{"formula": "Ti3VGa2N2", "sg": "P3m1", "xc": "r2SCAN", "cell volume (8 atoms) [Å³]": 100.8, "volume per atom [Å³]": 12.60}
{"formula": "ThCd2", "sg": "P6/mmm", "xc": "r2SCAN+SOC", "cell volume (3 atoms) [Å³]": 76.51, "volume per atom [Å³]": 25.50}
{"formula": "RbBaAs", "sg": "P4/nmm", "xc": "r2SCAN", "cell volume (6 atoms) [Å³]": 263.7, "volume per atom [Å³]": 43.95}
{"formula": "FeCu7", "sg": "Fm-3m", "xc": "HSE06", "remark": "not the ground state", "cell volume [Å³]": 391.3, "number of formula units Z": 4}